Computed values

| formula | space group | system | experiment | theory | remark | result |
|---|---|---|---|---|---|---|
| La3BiTe2 | #65 | - | - | r2SCAN+rVV10 | - | E_hull 0.0 meV per atom; cohesive energy 5.05 eV/atom; DOS at E_F 0.52 per eV per atom; γ_band 7.32 mJ/(mol K²); density 7.05 g/cc; formation energy E_f calculated with spin–orbit coupling (SOC) -1.670 eV/atom |
| Pt6CuAl5 | #71 | - | - | r2SCAN meta-GGA | - | E_hull 56 meV per atom; cohesive energy 5.60 eV/atom; DOS at E_F 0.26 per eV per atom; γ_band 7.4 mJ/(mol K²); density 13.37 g/cc; formation energy E_f calculated with spin–orbit coupling (SOC) -0.908 eV/atom |
| La2Ni4PdSi3 | #115 | - | - | r2SCAN meta-GGA | - | E_hull 92 meV per atom; cohesive energy 5.13 eV/atom; DOS at E_F 0.71 per eV per atom; γ_band 16.8 mJ/(mol K²); density 7.11 g/cc |
| VPdS2 | #187 | (11-20) facet, 4.6 Å thin film | - | PBEsol+DMFT | - | Sommerfeld constant 12.276 mJ/(mol K²) |
| CoZn5 | Cm | - | - | r2SCAN meta-GGA | - | E_hull 62 meV per atom; cohesive energy 2.02 eV/atom; DOS at E_F 0.34 per eV per atom; γ_band 4.80 mJ/(mol K²); density 8.09 g/cc |
| Ba2EuTaO6 | R-3 | - | - | r2SCAN meta-GGA | - | lattice vibrational entropy at 50 K 30 J/(mol K); lattice vibrational entropy at 100 K 92 J/(mol K); lattice vibrational entropy at 200 K 198 J/(mol K); lattice vibrational entropy at 298 K 276 J/(mol K); lattice vibrational entropy at 600 K 435 J/(mol K); lattice vibrational entropy at 1000 K 558 J/(mol K) |
| HfGeC6 | #186 | - | - | r2SCAN, harmonic, at constant volume | - | harmonic phonon specific heat C_ph at 298 K using the r2SCAN functional 145.6 J/(mol K) |
| amorphous Al0.61Nb0.39O1.89 | - | - | - | r2SCAN+rVV10 | a learned potential made the glass | vibrational contribution to the entropy at room temperature 1.88 k_B per atom; zero-point energy (ZPE) 82.8 meV per atom |
| Zr3Co8In | #156 | - | - | r2SCAN meta-GGA | - | E_hull 53 meV per atom; cohesive energy 4.96 eV/atom; DOS at E_F 0.96 per eV per atom; γ_band 27.1 mJ/(mol K²); density 8.54 g/cc |
| V3N2 | R-3c | - | - | r2SCAN meta-GGA | - | heat capacity C_v at 50 K 5.5 J/(mol K); heat capacity C_v at 100 K 30.0 J/(mol K); heat capacity C_v at 200 K 69.5 J/(mol K); heat capacity C_v at 298 K 91.5 J/(mol K); heat capacity C_v at 600 K 114.5 J/(mol K); heat capacity C_v at 1000 K 121.0 J/(mol K) |
| scrutinyite (lead(IV) oxide) (PbO2) | - | - | density 9.75 g/cm³ (α (columbite type)), formation enthalpy -0.91817 eV/atom (α, orthorhombic, 298 K); PbO2 (rutile, P42/mnm): cohesive energy 232.3 kcal/mol | r2SCAN meta-GGA | - | E_hull 0.0 meV per atom; cohesive energy 3.80 eV/atom; DOS at E_F 0.02 per eV per atom; γ_band 0.18 mJ/(mol K²); density 9.66 g/cc; formation energy E_f calculated with spin–orbit coupling (SOC) -0.876 eV/atom |
| Pd3Ag2Se2 | #12 | - | - | r2SCAN meta-GGA | - | E_hull 101 meV per atom; cohesive energy 3.46 eV/atom; DOS at E_F 0.38 per eV per atom; γ_band 6.30 mJ/(mol K²); density 9.29 g/cc |